Simulation summary

r2SCAN+rVV10 gives SnGe2Se3 (P21/m, monoclinic) an electric field gradient Vzz at Sn of -11.2 ×10²¹ V/m² and an asymmetry parameter η of the Sn EFG tensor of 0.62. r2SCAN+U gives FrMnInF6 (Imma, orthorhombic) an electric field gradient Vzz at Fr of -1.17 ×10²¹ V/m², an asymmetry parameter η of the Fr EFG tensor of 0.66, an electric field gradient Vzz at Mn of -3.66 ×10²¹ V/m², an asymmetry parameter η of the Mn EFG tensor of 0.28, an absolute value of the nuclear quadrupole coupling constant of manganese of 29.2 MHz and a frequency of the uppermost Mn NQR line of 8.63 MHz. r2SCAN+U gives SrMn4F12 (Im-3m, cubic) an electric field gradient Vzz at Sr of 0.00 ×10²¹ V/m², an electric field gradient Vzz at Mn of -1.51 ×10²¹ V/m², an asymmetry parameter η of the Mn EFG tensor of 0.00, an absolute value of the nuclear quadrupole coupling constant of manganese of 12.0 MHz, a frequency of the uppermost Mn NQR line of 3.61 MHz and an electric field gradient Vzz at F of 11.3 ×10²¹ V/m². r2SCAN gives SrHg2 (P6/mmm) an electric field gradient Vzz at Sr of -0.23 ×10²¹ V/m², an asymmetry parameter η of the Sr EFG tensor of 0.00, an absolute value of the nuclear quadrupole coupling constant of strontium of 1.73 MHz and a frequency of the uppermost Sr NQR line of 0.288 MHz. r2SCAN+rVV10 predicts that C5H11O6P (P-1, triclinic) has an electric field gradient Vzz at P of -4.19 ×10²¹ V/m² and an asymmetry parameter η of the P EFG tensor of 0.60. r2SCAN gives Y6SeO12 (R-3, rhombohedral) an electric field gradient Vzz at Y of -14.6 ×10²¹ V/m², an asymmetry parameter η of the Y EFG tensor of 0.36, an electric field gradient Vzz at Se of 0.065 ×10²¹ V/m² and an asymmetry parameter η of the Se EFG tensor of 0.00. r2SCAN predicts that Ti2ZnIn (P4/mmm, tetragonal) has an electric field gradient Vzz at Ti of 0.74 ×10²¹ V/m², an asymmetry parameter η of the Ti EFG tensor of 0.81, an absolute value of the nuclear quadrupole coupling constant of titanium of 4.42 MHz, a frequency of the uppermost Ti NQR line of 0.879 MHz, an electric field gradient Vzz at Zn of -6.08 ×10²¹ V/m² and an asymmetry parameter η of the Zn EFG tensor of 0.00. r2SCAN+rVV10 gives SrPoS3 (Pna21, orthorhombic) an electric field gradient Vzz at Sr of -3.78 ×10²¹ V/m², an asymmetry parameter η of the Sr EFG tensor of 0.79, an absolute value of the nuclear quadrupole coupling constant of strontium of 27.9 MHz, a frequency of the uppermost Sr NQR line of 4.40 MHz, an electric field gradient Vzz at Po of -17.6 ×10²¹ V/m² and an asymmetry parameter η of the Po EFG tensor of 0.57.